Computed values

According to r2SCAN, a (100) slab of MgMnSi [P4/nmm, tetragonal] (5.7 Å thick film) (remark: doubtful) has a surface energy of 1.36 J/m2.
At the r2SCAN+rVV10 level, Si(110) grown on CuGaSe2(110) shows a work of separation of 1.99 J/m², a shortest distance across of 2.25 Å and an interface dipole of 0.27 eV.
According to r2SCAN with spin–orbit coupling, Ca3Ni7B2 [R-3m, rhombohedral] (remark: The undoped crystal's own electrons and holes change the coefficient by 10 μV/K or more up to 10²¹ per cm³ at 300 K, up to 10²¹ at 600 K and up to 10²¹ at 900 K, and the second set's often at heavier doping and lower temperature too. Those values, of which some even have their sign reversed, hang on the overlap, and on giving electrons and holes the same relaxation time. r2SCAN can close a real gap. HSE06 gives these bands no gap) has a undoped conductivity over relaxation time (a, 300 K) of 65 ×10¹⁸ per Ω m s, a undoped conductivity over relaxation time (a, 600 K) of 72 ×10¹⁸ per Ω m s, a undoped conductivity over relaxation time (a, 900 K) of 80 ×10¹⁸ per Ω m s, a undoped conductivity over relaxation time (c, 300 K) of 170 ×10¹⁸ per Ω m s, a undoped conductivity over relaxation time (c, 600 K) of 180 ×10¹⁸ per Ω m s and a undoped conductivity over relaxation time (c, 900 K) of 190 ×10¹⁸ per Ω m s.
According to r2SCAN, BaZn6Al2 [P4/mmm, tetragonal] has a volume of 18.8 Å³/atom.
When ZrRh (phase not stated) is measured, the band gap is 0 eV (a metal, no gap). According to BEEF-vdW, ZrRh [Cmmm, orthorhombic] has a calculated band gap of 0.00 eV.
According to r2SCAN, magnesium gallium selenide [P-42m, tetragonal] (remark: without LO-TO splitting) has a highest zone-center phonon frequency of 298 cm-1.
According to SevenNet-0 (machine-learned potential), La2Al3Si [Pmm2, orthorhombic] has a formation energy of -0.59 eV/atom.
According to r2SCAN+rVV10 with HSE06 band edges, a carbon-for-arsenic substitution (CAs) in BaAs2 [Pc, monoclinic] (2a site at x = 0.11, y = 0.49, z = 0.24, growth conditions giving the lowest defect formation energy) has a formation energy with Fermi level at valence band top (charge -1) of 3.32 eV.
At the r2SCAN level, Cu4As [I4/m, tetragonal] shows an elastic constant (C11) of 183 GPa, an elastic constant (C12) of 110 GPa, an elastic constant (C13) of 117 GPa, an elastic constant (C33) of 179 GPa, an elastic constant (C44) of 50.1 GPa and an elastic constant (C66) of 24.8 GPa.
At the r2SCAN+rVV10 level, MoO2F2 [Pmc21] (remark: elastically unstable) shows an elastic constant (C11) of 14.0 GPa, an elastic constant (C12) of 1.5 GPa, an elastic constant (C13) of 1.8 GPa, an elastic constant (C22) of 78.3 GPa, an elastic constant (C23) of 32.0 GPa and an elastic constant (C33) of 73.2 GPa.
At the r2SCAN+rVV10 level, a (001) slab of C3H12NNaO8P2 [P-1, triclinic] (terminated by H over O (out of HO), H (out of HO), HO and 2 H, from the bulk band edges) shows a surface electron affinity of -0.01 eV.
According to r2SCAN, Cs4KCd3F12 [Im-3m, cubic] has an electrons per atom (filled shells, Cs 5p) of 6.0, a band centre from the Fermi level (filled shells, Cs 5p) of -5.11 eV, an electrons per atom (filled shells, K 3p) of 6.0, a band centre from the Fermi level (filled shells, K 3p) of -9.76 eV, an electrons per atom (filled shells, Cd 4d) of 9.9 and a band centre from the Fermi level (filled shells, Cd 4d) of -5.43 eV.